Simulation summary

Q: What does r²SCAN give for BaLaScZrO6 in Pc, monoclinic?
A: The volume of the unit cell is 281.4 Å³, the number of formula units Z is 2 and the volume per atom is 14.07 Å³.